DFT results

With r2SCAN+U, we obtain for CoInO3 (#186) a magnetic moment of 0.00 μB/atom.
With DFT (r2SCAN), we obtain for TlSrMg3V3O12 (#74) a magnetic moment of 0.00 μB/atom.
Calculations on Nb3W4Mo4 (#12) with DFT (r2SCAN) yield an imaginary part of the dielectric constant due to interband transitions at 3 eV of 21 and an imaginary part of the dielectric constant due to interband transitions at 5 eV of 24.
With r2SCAN+rVV10, we obtain for SmYGeBr2 (#156) a valence-band separation E_v1 − E_v2 of 0.00 eV.
Calculations on Ba3MgNb2O9(0001)/ScAlN2(100) [wurtzite (11-20)] with r2SCAN+rVV10 yield an interfacial work of separation of 1.41 J m-2, a minimum interfacial distance of 1.85 Å and an interfacial dipole of -2.95 eV.
Calculations on Ba2CrSbO6 (#225) (+1.5% isotropic strain within the (111) plane) with N12 (remark: without LO-TO splitting) yield a highest-frequency Γ mode without LO–TO splitting of 715 cm⁻¹.
Calculations on PoSe2 (#164) (temperature: 300, bands: hse06, carriers: electrons, doping: 19) with strained cells' stresses (r2SCAN+rVV10) yield an input longitudinal modulus for the AMSET calculation of 53 GPa.
Calculations on CuCoPtS4 (#74) (T = 600 K) with DFT (r2SCAN) yield a grain-interior phonon thermal conductivity parallel to a at 100 nm grain size of 5.0 W m⁻¹ K⁻¹, a b-axis lattice thermal conductivity of a single 100 nm grain of 5.6 W m⁻¹ K⁻¹ and an intragranular κ_lat along the c axis (grain size 100 nm) of 4.4 W m⁻¹ K⁻¹.
Calculations on C10H16Cu3N10Zn (#2) with r2SCAN+rVV10 yield an electric field gradient V_zz at Zn of -2.11 ×10²¹ V/m², an asymmetry parameter η of the Zn EFG tensor of 0.76, an absolute value of eQV_zz/h at the zinc nucleus of 6.22 MHz and a highest nuclear quadrupole resonance frequency of zinc of 1.71 MHz.
Calculations on SrSn (#63) with DFT (r2SCAN) yield a resistivity temperature coefficient α at 300 K of 0.35 % per K, an electrical resistivity at 77 K of 9.2 μΩ-cm, a ρ_wire (8 nm, 300 K, best of three axes) of 56 μΩ-cm, a current-weighted electron mean free path at 300 K of 10 nm, a τ_Drude (300 K) of 17 fs and a κ_e (Wiedemann–Franz, 300 K) of 16 W m⁻¹ K⁻¹.
With r2SCAN+rVV10, we obtain for OsCl2F2 (#65) a convex hull distance ΔE_hull of 0.0 meV per atom, a cohesive energy per atom of 3.91 eV atom⁻¹, a mass per unit volume of 5.70 g/cc and a formation energy E_f calculated with spin–orbit coupling (SOC) of -1.318 eV atom⁻¹.
With DFT (r2SCAN), we obtain for a (210)-oriented surface of Sc2MnRh5B2 (#127) (top layer Rh2B2, then Rh) an E_vac − E_F of 4.71 eV.
Calculations on Hf2TiO6 (#136) with DFT (r2SCAN) yield a mass per unit volume of 7.82 g/cc, an energy relative to competing phases of 50 meV per atom and a cohesive energy per atom of 7.42 eV atom⁻¹.
Calculations on Fe6GeSi (P4/mmm) with DFT (r2SCAN) yield a slope of ln(magnetic moment) vs. ln(volume) of 0.62 and a bulk modulus B of 173 GPa.
With r2SCAN+rVV10, we obtain for CsRb2H3 (P-3m1) an electric field gradient V_zz at Cs of -5.38 ×10²¹ V/m², an asymmetry parameter η of the Cs EFG tensor of 0.00, an absolute value of eQV_zz/h at the cesium nucleus of 0.446 MHz, a highest nuclear quadrupole resonance frequency of cesium of 0.096 MHz, an electric field gradient V_zz at Rb of 1.02 ×10²¹ V/m² and an asymmetry parameter η of the Rb EFG tensor of 0.00.
With DFT (r2SCAN), we obtain for LaCCl (#12) a shear modulus of 12 GPa and a Young modulus of 30 GPa.